Calculated properties

- Sr<sub>3</sub>Ga<sub>2</sub>O<sub>6</sub> (I4/mmm), H in an interstitial position (H<sub>i</sub>), optimal growth conditions for forming the defect: r²SCAN with HSE06 band edges formation energy (charge +1, Fermi level at VBM) -0.85 eV, formation energy (charge -1, Fermi level at VBM) 3.10 eV
- In2Ga5AlN8 (P3m1): PBEsol volume 12 Å3/atom
- Ba2Fe2Si2C (C2/m): r2SCAN relative change in magnetic moment per unit volumetric strain, (dM/M)/(dV/V) 1.91, bulk modulus B 43.1 GPa
- CoV2O6 (P21/c): r²SCAN+U effective electron mass at 19° to the [101] direction 5.3 m_0, b-axis electron effective mass 5.3 m_0, effective mass of electrons at an angle of 20° to the crystallographic a axis 14 m_0
- MgTi<sub>2</sub>Sn (P4/mmm): r2SCAN titanium 3d density of states at the Fermi energy per eV per titanium atom 1.05, tin 5s density of states at the Fermi energy per eV per tin atom 0.008, tin 5p density of states at the Fermi energy per eV per tin atom 0.16
- YAu<sub>3</sub>Al<sub>7</sub> (R-3c): r2SCAN bare Drude plasma energy 3.60 eV, minimum principal-axis bare plasma energy ħω_p,min 2.37 eV, ħω of the lowest plasmon 15.29 eV, solar-weighted absorptance of an optically thick sample 43 %, T<sub>vis</sub> of a 10 nm film 14 %, hyperbolic spectral bandwidth Δ(ħω) 0.00 eV
- Ni2NbAl (Fm-3m), (100) surface, ending in 2 Ni over NbAl and, on the other side, ending in NbAl over 2 Ni: r2SCAN surface energy averaged over both terminations 2.60 J m-2, mean direction-averaged surface stress (tensile positive) 3.0 N/m
- cubic HfO<sub>2</sub>: derived from HSE06, and from the study of self-trapping (r²SCAN, with the carrier's self-interaction removed), with any spin-orbit correction calculated electron polaron level relative to the valence band maximum, with any spin-orbit correction to E<sub>g</sub> 4.55 eV
- La<sub>4</sub>Mn<sub>3</sub>Sb<sub>8</sub> (I-42m): r²SCAN+rVV10 lanthanum 5d density of states at the Fermi energy per eV per lanthanum atom 0.45, lanthanum 4f density of states at the Fermi energy per eV per lanthanum atom 0.050, manganese 3d density of states at the Fermi energy per eV per manganese atom 0.33, antimony 5s density of states at the Fermi energy per eV per antimony atom 0.017, antimony 5p density of states at the Fermi energy per eV per antimony atom 0.11
- Sr<sub>2</sub>H<sub>3</sub>I (P-3m1): r2SCAN V<sub>zz</sub> at the Sr nucleus 3.34 ×10²¹ V/m², η of the EFG at Sr 0.00, size of the Sr NMR quadrupolar coupling C<sub>Q</sub> 24.6 MHz, maximum strontium nuclear quadrupole resonance (NQR) frequency 4.10 MHz, V<sub>zz</sub> at the I nucleus 10.4 ×10²¹ V/m², η of the EFG at I 0.00
- MgZn<sub>4</sub>Se<sub>5</sub> (I-4m2), (001) biaxial strain, ε = -1.5%: HISS calculated smallest valence-to-conduction band gap at the same k-point 3.071 eV
- LaTiPt<sub>2</sub>Zn (I-4m2): r2SCAN spin-wave bandwidth 58 meV
- orthorhombic SrNbO<sub>3</sub> (010) grown on cubic VN (100): r²SCAN+rVV10 separation work 2.76 J m-2, shortest nearest-neighbor distance across the interface 2.10 Å, work function difference (film minus the substrate) -1.64 eV
- CaMgSn (Pnma): r2SCAN first moment of the normalized phonon density of states 151 1/cm, Debye temperature from the mean phonon frequency 290 K, width of the widest forbidden frequency range between phonon bands 8 1/cm, zero-point vibrational energy (ZPVE) 28.1 meV per atom, specific heat at constant volume at 298 K 0.389 J g⁻¹ K⁻¹
- MgS2 (Pa-3), +2% biaxial strain in the (001) plane, other dimensions held: GW (G0W0@r²SCAN) calculated smallest valence-to-conduction band gap at the same k-point 4.505 eV
- Rb2BiMg3F12 (R-3m): r²SCAN shifted to the HSE06 gap zero-frequency electronic refractive index 1.49, optical dielectric constant 2.21, refractive index at 589 nm 1.53, Δn(λ → ∞) 0.013
- sperrylite (PtAs<sub>2</sub>), Sn on the As site (Sn<sub>As</sub>), optimal growth conditions for forming the defect: r²SCAN with HSE06 band edges formation energy (charge 0, Fermi level at VBM) 1.02 eV, formation energy (charge -1, Fermi level at VBM) 1.02 eV
- Er<sub>3</sub>Fe<sub>5</sub>O<sub>12</sub> (Ia-3d): r2SCAN (remark: 4f moments left out) magnetic moment per atom 0.2 μ_B/atom [observed: saturation moment per atom = 0.51 μB (garnet)]
- Cu(O2)(SeO3) (P212121): r2SCAN formation energy per atom -0.5 eV atom⁻¹
- SrFe<sub>2</sub>SiO<sub>5</sub> (P2<sub>1</sub>/c): r²SCAN+U volume 14 Å3/atom
- TlCuMnCl<sub>6</sub> (C2): r²SCAN+U+rVV10 shifted to the HSE06 gap refractive index at 589 nm at 21° to the c axis 1.68, 589 nm refractive index along an indicatrix axis inclined at 16° to a 1.90, refractive index n<sub>b</sub> at 589 nm 2.23
- Na<sub>4</sub>Pu<sub>3</sub>VS<sub>8</sub> (R-3m): r2SCAN spontaneous magnetization 0.55 T, Fermi-level spin polarization 100 %
- Ba<sub>2</sub>SrNbO<sub>6</sub> (C2/m): r2SCAN spontaneous magnetization 0.071 T, Fermi-level spin polarization -100 %
- Zr3Ni3PdAs4 (Pm): r2SCAN (remark: metallic, and in good metals electrons carry most of the heat) Pugh ratio (K/G) 2.16, longitudinal sound velocity 5.40 km/s, shear sound velocity 2.89 km/s, Debye-averaged speed of sound 3.23 km/s, Debye temperature θ<sub>D</sub> 377 K, amorphous limit of the lattice thermal conductivity 0.96 W m-1 K-1